Simulation summary

[DFT (r2SCAN)] La2AlSi2 (P4/mbm): density of states at the Fermi level = 0.44 per eV per atom
[DFT (LDA)] AgAuS (P21/m) (remark: doubtful: the gap is so narrow that the bands may be inverted): CBM effective mass = 0.07 m0
[r²SCAN+rVV10 shifted to the HSE06 gap] Cs2KNp3S8 (R3m): calculated blueshift of the absorption onset from the bandgap = 0.07 eV, direct absorption edge (α = 10 μm⁻¹) = 1.63 eV, 589 nm absorption coefficient due to k-conserving transitions = 8.1 per μm, η_max of an ideal 0.5 μm thick solar cell (direct transitions only) = 31.3 %
[DFT (r2SCAN)] Ir2ZnB (P63/mmc): elastic constant C11 = 475 GPa, elastic constant C12 = 137 GPa, elastic constant C13 = 167 GPa, elastic constant C33 = 424 GPa, elastic constant C44 = 47.2 GPa
[DFT (r2SCAN)] BiTa7O19 (P-6c2), 300 K: lattice heat conductivity = 1.6 W/m·K, phonon thermal conductivity of the isotopically pure crystal = 1.6 W/m·K, lattice thermal conductivity including grain-boundary scattering (100 nm grains) = 1.5 W/m·K, lattice thermal diffusivity αL = 0.63 mm²/s, isochoric volumetric heat capacity = 2.51 MJ/(m³ K)
[DFT (PBEsol)] (0001)-oriented Ca5CuPb3 surface (P6_3/mcm): E_vac − EF = 2.97 eV
[DFT (r2SCAN)] Tl2AlF5 (Cmcm): formation enthalpy = -2.92 eV atom⁻¹
[r²SCAN+rVV10] Cu2PS5 (P1): n-type DOS effective mass = 2.2 m0, conduction-band effective DOS at room temperature = 8e+19 cm⁻³, energy difference from the first conduction band to the next with the same spin = 1.65 eV, hole effective mass = 2.1 m0, hole DOS mass mdh = 3.6 m0, NV (300 K) = 1.7e+20 cm⁻³
[G0W0 with spin-orbit coupling] HgZn2Te2Se (Cmc21): calculated band gap = 1.37 eV
[r²SCAN+D3(BJ)] YOBr (R-3m): bulk modulus K = 41 GPa
[DFT (r2SCAN)] K2Zr(BO3)2 (R-3m): elastic constant C11 = 249 GPa, elastic constant C12 = 70.3 GPa, elastic constant C13 = 34.3 GPa, elastic constant C33 = 70.6 GPa, elastic constant C44 = 15.8 GPa, elastic constant C14 = -3.8 GPa
[r²SCAN+rVV10] C20H12Cl2HgN2 (P2/c): formation enthalpy = 0.07 eV atom⁻¹
[DFT (r2SCAN)] NiRh5 (Pmmm): formation enthalpy = 0.02 eV atom⁻¹
[r²SCAN+rVV10] Rb3MgBr5 (I4/mcm): occupation n_4p per Rb atom = 6.0, occupied Rb 4p band center relative to the valence band maximum = -9.45 eV, occupation n_4p per Br atom = 5.8, occupied Br 4p band center relative to the valence band maximum = -1.43 eV
[r²SCAN+U] BaMnO4 (P212121): abs(CQ) for Mn = 70.1 MHz, Mn NQR frequency ν_NQR (highest line) = 20.7 MHz
[DFT (PBEsol)] FeCu2 (Fmmm), (001) in-plane biaxial strain of -0.75% (remark: not the ground state): longest Cu–neighbour distance in the first coordination sphere = 2.562 angstrom, strain perpendicular to the (001) plane = 0.984 %
[r²SCAN+rVV10] a-Al0.74B0.26O1.054N0.297 (remark: a learned potential made the glass): mass density (ρ) = 2.918 g/cm3, Young's modulus (Y) = 155.706 GPa, mean cation coordination number = 4.141, mean bond distance = 1.753 angstrom, E_form = -2.606 eV atom⁻¹
[DFT (r2SCAN)] In6TeO12 (R-3), 600 K: cubic-to-harmonic force ratio in percent at classical thermal displacements = 20, 4ph percentage of the scattering rate of heat-carrying modes = 24, percentage contribution of tunneling to thermal conductivity = 28
[DFT (r2SCAN)] Ca2Mg3Rh2 (C2/m): product of resistivity and electron mean free path along the least favourable axis = 20.3 ×10⁻¹⁶ Ω m²
[DFT (r2SCAN)] Ca2Pd2ZnAl (Ibam): Fermi-level DOS projected onto Ca 3d orbitals (per eV per Ca atom) = 0.44, Fermi-level DOS projected onto Pd 4d orbitals (per eV per Pd atom) = 0.17, Fermi-level DOS projected onto Zn 3d orbitals (per eV per Zn atom) = 0.008, Fermi-level DOS projected onto Al 3p orbitals (per eV per Al atom) = 0.69
[TM] (0 1 0)-oriented PbCd2Se3 surface (C2/c), film thickness 6.2 Å: calculated band gap = 0.54 eV
[DFT (r2SCAN)] Cu3Au12In (P4/mmm): occupation n_5p per In atom = 2.4, centroid of the occupied In 5p PDOS (EF = 0) = -4.44 eV
[DD-RSH-CAM with spin-orbit coupling] SrZr(BO3)2 (R-3): calculated band gap = 8.66 eV
[DFT (r2SCAN)] MoP on top of 3C-SiC(110): γ_int = 2.69 J m-2